Computed values

Calculations on As2 Bi2 Na1 Sc1 (space group Pmm2, orthorhombic) with r2SCAN meta-GGA yield a volume of the unit cell of 155.1 Å³, a number of atoms in the cell of 6 and a volume per atom of 25.85 Å³.

With rev-vdW-DF2, we obtain for As1 Br1 Ga2 (space group Pmn2_1, orthorhombic) a volume of the unit cell (Z = 2) of 234.2 Å³.